Calculated properties

CuPdSrGe2(100) surface (I-4m2, No. 119), 8.6 Å film; HSE12; density of states within about 0.2 eV of the Fermi level 0.450 states/eV per atom
CrTiNa2Se4 (P2/m, No. 10); TM (remark: doubtful); density of states within about 0.2 eV of the Fermi level 0.392 states/eV per atom
Ni4MgSb (C2/m); DFT-LDA; density of states within about 0.2 eV of the Fermi level 0.714 states/eV per atom
Pd3PtP (C2/m, No. 12), +2% biaxial strain in the (001) plane, other dimensions held; DFT (PBEsol); density of states within about 0.2 eV of the Fermi level 0.456 states/eV per atom; energy relative to the unstrained cell 15.74 meV/atom; mean in-plane stress, positive in tension 8.422 GPa
IrBa6O2(010) surface (C2/m, No. 12), 4.4 Å film; DFT (PBEsol); density of states within about 0.2 eV of the Fermi level 0.778 states/eV per atom
Au3Ag2MgSr (C2, No. 5); DFT (PBEsol); density of states within about 0.2 eV of the Fermi level 0.342 states/eV per atom; shear modulus (Hill average) 28.52 GPa; Young's modulus (Hill average) 77.27 GPa; Poisson's ratio (Hill average) 0.354; longitudinal speed of sound in a polycrystal 3.384 km/s; transverse speed of sound in a polycrystal 1.607 km/s
Si4GeSn3 (P2); r²SCAN+rVV10; density of states within about 0.2 eV of the Fermi level 0.017 states/eV per atom
SnGe3S4 (Pmmm, No. 47); DFT-LDA; density of states within about 0.2 eV of the Fermi level 0.035 states/eV per atom
MgAg6Al (P4/mmm); WC; density of states within about 0.2 eV of the Fermi level 0.294 states/eV per atom
Np (Pnma), (001) surface, 3.5 Å film; r2SCAN meta-GGA; density of states within about 0.2 eV of the Fermi level 3.304 states/eV per atom
Nb4GeSe8 (C2/m, No. 12), 2D slab, 1 layer; GAM; density of states within about 0.2 eV of the Fermi level 0.566 states/eV per atom
ZnLiCsF6 (P312, No. 149), +4.5% shear strain between [11-20] and [1-100]; DFT (PBEsol); density of states within about 0.2 eV of the Fermi level 1.158 states/eV per atom; energy relative to the unstrained cell 0.625 meV/atom; shear stress 0.305 GPa
TaHf2S2Se4 (P3m1, No. 156), -1.6% uniaxial strain along [0001]; MS-PBEl; density of states within about 0.2 eV of the Fermi level 0.296 states/eV per atom
Sc6Mg2O (Fm-3m, No. 225), -1.2% biaxial strain in the (001) plane; DFT (PBEsol); density of states within about 0.2 eV of the Fermi level 1.081 states/eV per atom; energy relative to the unstrained cell 2.291 meV/atom; mean in-plane stress, positive in tension -1.386 GPa
Pd2Mo3 (I4/mmm, No. 139); HSE06 hybrid DFT; density of states within about 0.2 eV of the Fermi level 0.701 states/eV per atom
Mn3Ta2Si (R-3m, No. 166); PBEsol+SOC; density of states within about 0.2 eV of the Fermi level 0.916 states/eV per atom; largest spin moment on one atom 1.116 μB; largest orbital moment on one atom, in size 0.005 μB
ZrSnS2Te2 (Cm, No. 8); rVV10; density of states within about 0.2 eV of the Fermi level 0.357 states/eV per atom; shear modulus (Hill average) 10.22 GPa; Young's modulus (Hill average) 27.33 GPa; Poisson's ratio (Hill average) 0.338
WTaGe2Si2 (C2/m, No. 12); r2SCAN meta-GGA; density of states within about 0.2 eV of the Fermi level 0.243 states/eV per atom; Drude plasma energy (mean over directions) 4.372 eV; resistivity times mean free path, ρλ (mean over directions) 17.70 10⁻¹⁶ Ω m²
Zn3CuAgLa (P-6m2, No. 187); SCAN+rVV10; density of states within about 0.2 eV of the Fermi level 0.484 states/eV per atom
Y2PtP (Amm2); BEEF-vdW; density of states within about 0.2 eV of the Fermi level 0.495 states/eV per atom; mean Fermi velocity 3.959 10⁵ m/s
Sn2Si3C4Ge (R3m, No. 160); HSE06 hybrid DFT; density of states within about 0.2 eV of the Fermi level 0.082 states/eV per atom
Zn2Rh4Sc2B (I4/mmm, No. 139); r²SCAN+SOC; density of states within about 0.2 eV of the Fermi level 0.403 states/eV per atom
kotulskite (PdTe), (10-10) facet, 7.2 Å film; DFT (PBEsol); density of states within about 0.2 eV of the Fermi level 0.543 states/eV per atom
FeNbTi (Imma, No. 74); r2SCAN meta-GGA; density of states within about 0.2 eV of the Fermi level 0.866 states/eV per atom